Simulation summary

We ran r2SCAN on O24Sb7Y9 (space group #146) and found that its unit cell volume (hexagonal axes) is 1900 Å³, its number of formula units Z is 3 and its volume per atom is 15.83 Å³.
When CaMgF4 (space group P4/mmm) is calculated with PET-MAD-S 1.6 (machine-learned potential), the unit cell volume is 70.14 Å³, the number of atoms in the cell is 6 and the volume per atom is 11.69 Å³.